Computed values

We ran HSE06 + spin-orbit coupling on p-type transport in sulvanite-type Cu3VSe4 and found that its max. power factor/τ (T = 300 K) is 14 ×10¹⁰ W/(m K² s), its max. power factor/τ (T = 600 K) is 38 ×10¹⁰ W/(m K² s) and its max. power factor/τ (T = 900 K) is 57 ×10¹⁰ W/(m K² s).
When Y5Al2Bi2 [Cmce] is calculated with r2SCAN+rVV10, the electric field gradient Vzz at Al is 1.33 ×10²¹ V/m², the EFG asymmetry parameter η at the Al site is 0.12, the absolute value of eQV_zz/h at the aluminum nucleus is 4.70 MHz, the highest nuclear quadrupole resonance frequency of aluminum is 1.41 MHz, the electric field gradient Vzz at Bi is 4.62 ×10²¹ V/m² and the EFG asymmetry parameter η at the Bi site is 0.03.
We ran hybrid DFT (HSE06) on V7Ge [Pm-3] and found that its V/N is 13 Å³/atom.
When Rh2Si [Pnma] is calculated with DFT (r2SCAN), the V/N is 13 Å³/atom.
When P4132 Nb3Al2C(100) on I-42d CuAlTe2(110) is calculated with r2SCAN+rVV10 with HSE06 band edges (remark: this method failed a lab check: a barrier's change between two metals on one substrate), the n-type barrier height is 1.34 eV and the p-type barrier height is 0.77 eV.
We ran DFT (r2SCAN) on the LaMgFe2Al7(0 1 0) surface [Pbam] (top layer Al, then LaAl2) and found that its γ_surf is 1.5 J/m².
We ran r2SCAN+U on K2NpO2Br4 [C2/m] and found that its shortest Np–O distance is 1.74 angstrom, its shortest Np–Br distance is 2.83 angstrom and its shortest K–Br distance is 3.42 angstrom.
When BaGe2O5 [Cmce] is calculated with DFT (r2SCAN), the density of states effective mass for electrons is 0.33 m_e, the CB effective density of states at 300 K is 4.8e+18 cm⁻³, the CB1–CB2 separation is 0.54 eV, the valence-band hole effective mass is 2.6 m_e, the hole DOS mass mdh is 4.6 m_e and the VB effective density of states at 300 K is 2.4e+20 cm⁻³.
We ran r2SCAN+D4 on NbSeS [P-3m1] and found that its interlayer sliding barrier is 1.53 meV/Å^2 and its sliding barrier ΔE_slide (larger value if there are two inequivalent gaps) is 2.27 meV/Å^2.
When CuCrSnSe4 [Imma] is calculated with DFT (r2SCAN), the E_hull is 0.0 meV per atom, the atomisation energy per atom is 3.54 eV per atom, the crystallographic density Dx is 5.91 g/cm^3 and the formation energy E_f calculated with spin–orbit coupling (SOC) is -0.570 eV per atom. Experiment gives CuCrSnSe4 (cubic, Fd-3m) a density of 5.94 g/cm³ (directly measured density).
When Ca4LaPd2 [P21/m] is calculated with DFT (r2SCAN), the unscreened plasma frequency is 2.30 eV, the Fermi-surface rms average of vF is 2.67 ×10⁵ m/s, the bulk resistivity × electron mean free path is 26.9 ×10⁻¹⁶ Ω m², the smallest principal plasma frequency is 2.05 eV, the ωp,max is 2.63 eV and the resistivity–mean free path product along the best axis is 21.3 ×10⁻¹⁶ Ω m².
We ran DFT (r2SCAN) on Zr2CrCo3 [R-3m] and found that its CIELAB lightness L* is 82, its color coordinate a* is 0.00, its CIE 1976 b* coordinate is 0.00 and its CIELAB chroma is 0.00.
When tin-119 Mössbauer spectra of LaSnF7 [P21] is calculated with DFT (r2SCAN), the isomer shift (IS) at the Sn site relative to CaSnO3 or SnO2 is -0.37 mm/s, the quadrupole splitting ΔEQ of Sn is 0.13 mm/s, the electric field gradient Vzz at Sn is 1.35 ×10²¹ V/m² and the EFG asymmetry parameter η at the Sn site is 0.97.
When AgIn2F7 [R-3m] is calculated with DFT (r2SCAN), the shortest In–F distance is 2.05 angstrom and the shortest Ag–F distance is 2.50 angstrom.
When Pnma Pd3B(001) on Fd-3m La2Hf2O7(110) is calculated with r2SCAN+rVV10 with HSE06 band edges (remark: this method failed a lab check: a barrier's change between two metals on one substrate), the n-type barrier height is 2.50 eV and the p-type barrier height is 3.40 eV.
When Ca7H12Cl2 [P-6] is calculated with DFT (r2SCAN), the phonon free energy at 50 K is 109 meV per atom, the phonon free energy at 100 K is 108 meV per atom, the phonon free energy at 200 K is 101 meV per atom, the phonon free energy at 298 K is 89 meV per atom, the phonon free energy at 600 K is 24 meV per atom and the phonon free energy at 1000 K is -110 meV per atom.